{"compound": "P63/mmc Zn(0001) on F-43m ZnS(100)", "method": "r²SCAN+rVV10 with HSE06 band edges", "remark": "this method failed a lab check: a barrier's change between two metals on one substrate", "n-type Schottky barrier [eV]": 1.64, "p-type Schottky barrier [eV]": 1.77}
{"compound": "cubic NiMnSb(111)/tetragonal ZrO₂(101)", "method": "r²SCAN+rVV10 with HSE06 band edges", "remark": "this method failed a lab check: a barrier's change between two metals on one substrate", "n-type Schottky barrier [eV]": 1.84, "p-type Schottky barrier [eV]": 3.86}